Computed values

NaAsO2NH in R-3 / r2SCAN / total magnetic moment per formula unit 0.00 μB
Li2C2 in Immm, orthorhombic / r²SCAN+rVV10 / total magnetic moment per formula unit 0.00 μB
Cs6Gd4O9 in P-3 / r2SCAN / total magnetic moment per formula unit 0.00 μB
RbBO2 in Fd-3m, cubic / r2SCAN / total magnetic moment per formula unit 0.00 μB
Zn2TeSe in R3m, rhombohedral / r2SCAN / total magnetic moment per formula unit 0.00 μB
MnBi2Te4 in R-3m, rhombohedral / LAK (remark: other calculations of this phase find no net moment) / total magnetic moment per formula unit 5.00 μB
CeCuGe in P63/mmc / AM05 / total magnetic moment per formula unit 0.90 μB
Au2CoSn in P4/mmm, tetragonal / AM05+SOC (remark: another spin order may be lower) / total magnetic moment per formula unit 1.52 μB
Cs2CrClBr5 in I4mm, tetragonal / PBEsol (remark: another spin order may be lower) / total magnetic moment per formula unit 2.10 μB
HfVN2 in P-3m1, trigonal / PBE (remark: another spin order may be lower) / total magnetic moment per formula unit 1.20 μB
La2SiN3 in Cmce, orthorhombic / r2SCAN / total magnetic moment per formula unit 0.00 μB
Ba2Cd(BO3)2 in Ccce, orthorhombic / r²SCAN0 / total magnetic moment per formula unit 0.00 μB
CrMnSe4 in P2/m, monoclinic / HSE06 / total magnetic moment per formula unit 5.28 μB
Ga3S7 in P-1, triclinic / r²SCAN+rVV10 / total magnetic moment per formula unit 0.00 μB
Fe2Ni in P-3m1, trigonal / r2SCAN / total magnetic moment per formula unit 6.21 μB
ZrTiRu2Rh2Al2 in P4mm, tetragonal / HSE06 / total magnetic moment per formula unit 0.00 μB
Ca2CrTc2O12 in P2_1, monoclinic / r2SCAN / total magnetic moment per formula unit 0.00 μB
FeAl2O4 spinel / r2SCAN / total magnetic moment per formula unit 0.00 μB
MnRh3C in Pm-3m, cubic / r2SCAN / total magnetic moment per formula unit 5.59 μB
Na2CuAsSe2S2 in C2, monoclinic / r2SCAN / total magnetic moment per formula unit 0.00 μB
HgAu2SnSe3S in Cm, monoclinic / r²SCAN+rVV10 / total magnetic moment per formula unit 0.00 μB
K2LiYBi2 in P-4m2, tetragonal / r²SCAN+rVV10 / total magnetic moment per formula unit 0.00 μB
Zr2TiO6 in Pbcn, orthorhombic / r2SCAN / total magnetic moment per formula unit 0.00 μB
UAuAs2 in P4/nmm / SCAN+rVV10 (remark: another spin order may be lower) / total magnetic moment per formula unit 2.28 μB
forsterite (Mg2SiO4) in Pnma, orthorhombic / r²SCAN+U / total magnetic moment per formula unit 0.00 μB
InP2O2N3 in Cm, monoclinic / r2SCAN / total magnetic moment per formula unit 0.00 μB
TiMo3S2Se4Te2 in P3m1 / r²SCAN+D3(BJ) (remark: another spin order may be lower) / total magnetic moment per formula unit 1.20 μB
Nb18N19 in P-4m2, tetragonal / r2SCAN / total magnetic moment per formula unit 0.00 μB
Y8CoZn2 in C2/m, monoclinic / r2SCAN / total magnetic moment per formula unit 0.00 μB
TaNb2Pb in P4/nmm, tetragonal / r²SCAN+rVV10 / total magnetic moment per formula unit 0.00 μB
LiCrMn3O8 in P-1 / PBE+U / total magnetic moment per formula unit 0.00 μB
Ba4Fe2S4I5 in I4/m, tetragonal / r2SCAN (remark: the magnetic order is undecided) / total magnetic moment per formula unit 0.00 μB